First-principles data

With DFT (PBEsol), we obtain for Zn3HfTi2N6 (space group P3m1) a formation energy of -0.94 eV atom⁻¹.

With r2SCAN+rVV10, we obtain for C5H5F5O2Zn (space group P-1) a mean atomic volume of 10.4 Å^3/atom.